Compound, Space group, Theory, Absorptive part of the interband relative permittivity at 3 eV, Absorptive part of the interband relative permittivity at 5 eV
TbSnGe, Cmcm, r²SCAN, 16, 9.7